Simulation summary

Q: What does r2SCAN+U give for ZnNi2AsO6 (space group P1)?
A: The average atomic basin volume of zinc from Bader analysis is 8.9 Å^3, the average atomic basin volume of nickel from Bader analysis is 8.1 Å^3, the average atomic basin volume of arsenic from Bader analysis is 6.1 Å^3 and the average atomic basin volume of oxygen from Bader analysis is 10.9 Å^3.